{"formula": "cubic perovskite lanthanum aluminate", "xc": "GW (G0W0 from PBE)", "calculated bandgap energy [eV]": 4.74, "lab value": "LaAlO3 (perovskite, R-3c): band gap = 5.6 eV"}
{"formula": "LiZnPO4", "sg": "Pna21", "xc": "DFT-r2SCAN", "calculated bandgap energy [eV]": 4.93}
{"formula": "Nb2CSb MAX phase", "sg": "P63/mmc, No. 194", "xc": "PBEsol+DMFT", "calculated bandgap energy [eV]": 0.00}
{"formula": "Ho2Ti2O7", "sg": "Fd-3m", "xc": "DFT-HSE06", "remark": "4f levels left out", "calculated bandgap energy [eV]": 4.48}
{"formula": "Bi3SbS3", "sg": "P21/m, No. 11", "case": "+2% (100) biaxial strain", "xc": "DFT (LDA)", "calculated bandgap energy [eV]": 0.53}
{"formula": "In2MoO6", "sg": "P321, No. 150", "xc": "DFT-HSE06", "calculated bandgap energy [eV]": 3.39}
{"formula": "Cs3Mg2CoH9", "sg": "C2/m, No. 12", "xc": "DFT-HSE06", "calculated bandgap energy [eV]": 0.97}
{"formula": "AgSb2PSe2", "sg": "I-4m2, No. 119", "case": "cell parameters taken from AgIn2PSe2", "xc": "DFT-r2SCAN", "calculated bandgap energy [eV]": 0.00}
{"formula": "SrNb", "sg": "P4/nmm, No. 129", "xc": "DFT-r2SCAN", "calculated bandgap energy [eV]": 0.00}
{"formula": "Sr2Pt2Al", "sg": "Immm", "xc": "DFT-r2SCAN", "calculated bandgap energy [eV]": 0.00}
{"formula": "MgMnPa2O8", "sg": "C2, No. 5", "xc": "DFT-r2SCAN", "calculated bandgap energy [eV]": 2.06}
{"formula": "Y2Sc2BCl5", "sg": "C2/m, No. 12", "xc": "DFT-HSE06", "calculated bandgap energy [eV]": 0.00}
{"formula": "Ir5Co4", "sg": "I4/mmm", "xc": "r2SCAN+rVV10", "remark": "not the ground state", "calculated bandgap energy [eV]": 0.00}
{"formula": "CsGeB3O7", "sg": "Pna21, No. 33", "xc": "r2SCANh", "calculated bandgap energy [eV]": 6.51, "lab value": "band gap = 5.76 eV"}
{"formula": "Te0.389Si2.611N4", "sg": "P63/m, No. 176", "case": "randomly mixed alloy", "xc": "DFT-HSE06", "remark": "The cell didn't keep the structure that is given, since its atoms moved up to 1.3 Å from their sites, so its values are those of a distorted form", "calculated bandgap energy [eV]": 2.21}
{"formula": "HfZr2S3Se3", "sg": "R3, No. 146", "case": "-0.5% [11-20] uniaxial strain", "xc": "HSE06+D3(BJ)", "calculated bandgap energy [eV]": 1.29}